DFT results

## orthorhombic Sc4C2P in Cmcm
r²SCAN results
E_hull: 0.0 meV/atom
cohesive energy (E_coh): 5.94 eV atom⁻¹
electronic DOS g(EF): 0.16 per eV per atom
γ_band: 2.59 mJ/(mol K²)
density: 3.55 g cm⁻³